Fe4Ca3Ge4 in I-42m, tetragonal
functional: DFT (PBE)
net magnetic moment per formula unit: 0.00 μB

RDP in I-42d, tetragonal
functional: DFT (r2SCAN)
magnetic moment: 0.00 μB per formula unit

Ni3Zn2TeO8 in R-3m, rhombohedral
functional: r2SCAN+U
total spin moment: 0.00 μB per formula unit

NiGa3O3 in C2/m
functional: DFT (r2SCAN)
net moment: 0.00 μB/formula unit

SrZr7Ta8C16 in P-1
functional: DFT (r2SCAN)
magnetic moment: 0.00 μB/formula unit

lacunar spinel AlMo4S8 in F-43m, cubic
functional: WC
remark: doubtful: the smearing may have much effect on the result
net moment: 0.00 μB per formula unit

CoPtBa2Sb2 in P-6m2, hexagonal
functional: hybrid DFT (HSE06)
remark: another spin order may be lower
total magnetic moment: 2.24 μB per formula unit

alpha-arsenic(III) telluride in C2/m, monoclinic
functional: rev-vdW-DF2
net magnetic moment: 0.00 μB/formula unit